| Crystal | Space group | Theory | Static dielectric constant ε_0 | expt. |
|---|---|---|---|---|
| Y₄CoCr₃O₁₂ | P-1 | r2SCAN+U and HSE06 | 16 | - |
| YScV₂O₈ | I-4 | DFT-PBEsol | 21 | - |
| MgHg2Cd2Se5 | I-4m2 | r2SCAN and r2SCAN+rVV10 | 14 | - |
| double perovskite Ba₂CoWO₆ | - | PBE+U | 28 | Ba(Co0.5W0.5)O3 (alloy, Fm-3m): static permittivity = 19 (ceramic, at microwave frequency) |